Computed values

Compound	Symmetry	Functional	Remark	Result
LiZrP	I4/mmm	DFT-r2SCAN	-	resistivity times mean free path along worst axis 29.9 ×10⁻¹⁶ Ω m²
CmBr3·6H2O	P2/c	r²SCAN+rVV10	-	nearest neighbours (O–H) 0.97 Å; nearest neighbours (H–Br) 2.26 Å; nearest neighbours (Cm–O) 2.41 Å
Ni31Ir	I4/mmm	DFT-r2SCAN	-	largest atomic moment 0.86 μB; magnetisation 0.80 T; size of the spin polarisation at Fermi level 73 %; lead of parallel spins over the best other order 40 meV per magnetic atom
K2Li4SbP	Pmm2	DFT-HSE06	-	calculated band gap 1.3 eV
TbNiSb(110) (F-43m)/CuGaSe2(110) (I-42d)	-	r²SCAN+rVV10	-	work of separation 1.33 J/m²; shortest distance across 2.27 Å; interface dipole -1.19 eV
Ti4ZnGeN2	P-6m2	DFT-r2SCAN	-	absorption of a small sphere in water (400 to 700 nm) 17 μm²/μm³; absorption of a small sphere in water (700 to 1350 nm) 5.1 μm²/μm³
Ca4Sb6O13	Amm2	a calculation of effective masses (r²SCAN on HSE06's structure, without spin-orbit coupling)	-	holes' distance to the next band at their edge 0.77 eV
SrCuSbOSe2	P2_1/m	r²SCAN+SOC	The undoped crystal's own electrons and holes change the coefficient by 10 μV/K or more up to 10¹⁸ per cm³ at 900 K, and the second set's often at heavier doping and lower temperature too. Those values hang on the gap, and on giving electrons and holes the same relaxation time. r2SCAN usually makes a gap too narrow. HSE06 gives these bands a gap of 1.78 eV	undoped Seebeck coefficient (600 K) -798 μV/K; undoped Seebeck coefficient (900 K) -531 μV/K
WMo2Se4S2	P3m1	r²SCAN+rVV10	without LO-TO splitting	top optical phonon 425 cm-1
K2OsCdH6	P-3m1	DFT-r2SCAN	-	electrons per atom (filled shells, K 3p) 6.0; band centre from the valence band top (filled shells, K 3p) -13.82 eV; electrons per atom (filled shells, Os 5d) 7.5; band centre from the valence band top (filled shells, Os 5d) -1.44 eV; electrons per atom (filled shells, Cd 4d) 10; band centre from the valence band top (filled shells, Cd 4d) -8.23 eV
CsBiCdCl6	P312	DFT-HSE06	-	calculated band gap 5.1 eV
FrLu3F10	P3m1	DFT-r2SCAN	-	hole mass (along c) 2.2 m_e